DFT results

- zincblende magnesium telluride: PBE unit cell volume 274.9 Å³, number of formula units Z 4
- Ba4Li3AgAs4 in Imm2: PET-MAD-S 1.6 (machine-learned potential) volume of the unit cell 656.0 Å³, number of atoms in the cell 24
- beta-tin monosulfide: optB86b-vdW unit-cell volume (Z = 4) 191.5 Å³
- Au1 Cu1 Pd4 Sn4 in Pm, monoclinic: BEEF-vdW unit-cell volume 201.6 Å³, number of atoms in the cell 10
- F1 Ir1 S1 in R-3, rhombohedral: r2SCAN+rVV10 volume of the unit cell (hexagonal axes) 856.4 Å³, number of atoms in the cell 54
- omega-niobium: GFN1-xTB (tight binding) volume of the unit cell 59.33 Å³, number of atoms in the cell 3
- Pb8 S5 Se1 Sn2 Te4 in Amm2, orthorhombic: PBEsol unit-cell volume 1156 Å³, number of formula units Z 2
- KNaTe in P4/nmm: PBEsol unit-cell volume 203.7 Å³, number of atoms in the cell 6
- In5 La2 Rh4 Zn1 in Cmmm, orthorhombic: r2SCAN cell volume V 504.1 Å³, number of formula units Z 2
- CdS (cadmium sulfide) in Cmc2<sub>1</sub>, orthorhombic: PET-OMat-S (machine-learned potential) unit-cell volume (Z = 4) 209.4 Å³, volume per atom 26.17 Å³
- BiGe2SbTe5 in P3m1: LDA unit-cell volume 263.2 Å³, number of formula units Z 1
- B1 Nb2 Se1 in P6<sub>3</sub>/mmc, hexagonal: PBEsol unit cell volume (8 atoms) 118.2 Å³
- hexagonal close-packed yttrium: PBE volume of the conventional unit cell 65.83 Å³, number of atoms in the cell 2
- Li2 S3 Si1 in Cmc2<sub>1</sub>, orthorhombic: WC volume of the unit cell 469.3 Å³, number of atoms in the cell 24
- Nb2 S1 Se1 Te2 in P3m1, trigonal: r2SCAN+D3(BJ) unit-cell volume 143.0 Å³, number of formula units Z 1
- Ir1 Ni4 Pd1 Si8 Zr2 in Pm, monoclinic: PET-OMat-S (machine-learned potential) unit-cell volume 229.5 Å³, number of formula units Z 1, volume per atom 14.34 Å³